Computed values

Task: estimate the r2SCAN result for RbMn4S8 [R-3m].
Answer: manganese 3d density of states at the Fermi energy per eV per manganese atom 0.48 and sulfur 3p density of states at the Fermi energy per eV per sulfur atom 0.17